full-Heusler Mn2VAl by vdW-DF-cx (remark: doubtful) => magnetic moment 1.97 μB/formula unit
MnZn2As2 (space group P-4m2) by r2SCAN meta-GGA => magnetic moment 0.00 μB/formula unit
Ti6GaSn (space group P-6m2) by DFT (PBE) => magnetic moment 0.00 μB/formula unit
LiSr2F4 (space group P-3m1) by r2SCAN meta-GGA => magnetic moment 0.00 μB/formula unit
FeScW2O6F6 (space group R3) by r2SCAN+U+rVV10 => magnetic moment 0.00 μB/formula unit
AcTe2S (space group Cmcm) by r2SCAN+rVV10 => magnetic moment 0.00 μB/formula unit
In2GaFeTe6 (space group P-6m2) by DFT (PBE) (remark: another spin order may be lower) => magnetic moment 2.65 μB/formula unit
Na3Sc3C2Cl4 (space group P-3m1) by r2SCAN meta-GGA => magnetic moment 0.00 μB/formula unit